Computed values

With r2SCAN+rVV10, we obtain for C12H14Cl2N4Pd2 in P21/c a heat of formation of -0.1 eV per atom.
With r2SCAN+U, we obtain for C-type FeP3O9 a band gap pressure coefficient of 24.2 meV/GPa, a calculated hydrostatic deformation potential of the gap (dE_g/dlnV) of -1.36 eV, a log-log slope of magnetic moment versus volume of 0.00 and an incompressibility K of 56.4 GPa.
Calculations on Hf2MoCo3 in P63/mmc with r2SCAN meta-GGA yield a density of states at the Fermi level with spin-orbit coupling of 0.58 per eV per atom.
Calculations on CaGdO(BO3) in Pnma with r2SCAN meta-GGA yield an electron mass parallel to the b-axis of 0.46 m_e, an electron effective mass along c of 0.77 m_e and an electron effective mass along [100] of 0.93 m_e.
Calculations on Ca3Ni2 in Cmmm with r2SCAN meta-GGA yield an electron count per formula unit in the interstitial region of 0.62.
With r2SCAN with spin–orbit coupling, we obtain for SnGeSi2 in I-42d (remark: The undoped crystal's own electrons and holes change the coefficient by 10 μV/K or more up to 10¹⁹ per cm³ at 900 K, and the second set's often at heavier doping and lower temperature too. Those values hang on the gap, and on giving electrons and holes the same relaxation time. r2SCAN usually makes a gap too narrow. HSE06 gives these bands a gap of 0.97 eV) an intrinsic thermopower at 600 K with a scattering rate proportional to the density of states of 126 μV K⁻¹ and an intrinsic thermopower at 900 K with a scattering rate proportional to the density of states of 122 μV K⁻¹.
Calculations on Cs2KCuCl6 in Fm-3m with r2SCAN+rVV10 yield an electron band mass of 7.90 m_e.
Calculations on Ti4N4SO in Cm with r2SCAN meta-GGA (remark: doubtful: the cell and its end members may not have kept one structure) yield a Ti2N2O–Ti2N2S mixing energy (Cmc21 endmembers as reference) of 1.199 meV/atom.
Calculations on the Re_{Zn} defect in B4 ZnO with r2SCAN with HSE06 band edges (remark: further charges may be stable) yield a no. of unpaired e⁻ (charge +3) of 2 and a no. of unpaired e⁻ (charge +2) of 1.
With HSE06 hybrid DFT, we obtain for CaAsO2Cl in P21/m a calculated min. direct gap of 5.42 eV and a calculated band gap with SOC of 4.79 eV.
Calculations on Li7FeTa8O24 in P1 with HSEsol yield a density ρ of 7.85 g/cm3 and an energy relative to competing phases of 129 meV/atom.
With GGA-PBEsol, we obtain for BaSrInGaAl2 in Imm2 a longitudinal wave velocity of the polycrystalline aggregate of 3.770 km/s, a shear sound speed (polycrystalline) of 2.246 km/s and a θD from elastic constants of 245.7 K.
Calculations on MgAl2TiO6 in P1 with r2SCAN meta-GGA yield a net magnetization of 0.0 Bohr magnetons per atom.
Calculations on In3ClF2 in P213 with an estimate of the branch point (r2SCAN) yield an EBP − E_VBM of 0.18 eV.
Calculations on TaBO4 in I41/amd (temperature: 300, grain: 20) with Boltzmann equation in PET-MAD, on a structure that the potential relaxed and DFT didn't yield a mean lattice thermal conductivity κL at 300 K (BTE, machine learning potential) of 40.44 W/(m K), a κL along the highest-κL direction (BTE, MLIP, 300 K) of 46.56 W/(m K), a κL along the lowest-κ direction at 300 K (MLIP, BTE) of 37.38 W/(m K), a MLIP-based Boltzmann-transport lattice thermal conductivity anisotropy (highest/lowest direction) at 300 K of 1.25, a direction-averaged LTC in the isotopically pure limit at 300 K (MLP-based phonon BTE) of 40.59 W/(m K) and a phonon ⟨Γ/ω⟩ at 300 K (MLIP, BTE) of 0.69 %.
With r2SCAN meta-GGA, we obtain for Ti4NiN2 in Cmcm a reflectivity at 450 nm of 47 %, a reflectivity at 550 nm of 48 %, a reflectivity at 633 nm of 52 % and a reflectivity at 650 nm of 52 %.